DFT results

Crystal, Space group, Case, Method, Formation energy of the unrelaxed defect [eV], Total magnetic moment change ΔM [μB]
ScInO3, R-3, "neutral In vacancy, In-rich", DFT-r2SCAN, 10.53, 1